First-principles data

Compound, Symmetry, Case, Method, Remark, Top optical phonon [cm-1]
Ho2CF2, P-3m1, -, r2SCAN, without LO-TO splitting, 562
AgScI4, I-4, at 3 GPa, r²SCAN+D3(BJ)-ATM, without LO-TO splitting, 278
AgP₃Se₆, C2, -, r²SCAN+rVV10, without LO-TO splitting, 487
Ir₂Cu₂Ni, R3̄m, in the Ir₂Cu₂Pd lattice, HSE06, without LO-TO splitting, 223
Pt4Cu3AgPb8, P-3m1, -, MACE-MPA-0 (machine-learned potential), without LO-TO splitting, 190
YCu₄Zn₂, I4/mmm, "(001) biaxial strain, ε = +1.5%", PBEsol, without LO-TO splitting, 280
hcp Ag, P6₃/mmc, "(112̄0) plane strained biaxially by +2%, remaining dimensions unchanged", r2SCAN, without LO-TO splitting, 140
Ba₃AlN₃, P6₃/m, -, PBEsol, without LO-TO splitting, 685
Cu₉InSn₂, P6̄m2, -, PET-OMat-S (machine-learned potential), without LO-TO splitting, 228
Cs₂GeP₂, Ibam, "(100) biaxial strain, ε = -2.4%", HSEsol+SOC, without LO-TO splitting, 385
MgScCu₄, F4̄3m, uniaxial strain ∥ [111]: +2%, SevenNet-l3i5 (machine-learned potential), without LO-TO splitting, 301
Ag₂HgBr₂I₂, P1, -, AM05, without LO-TO splitting, 149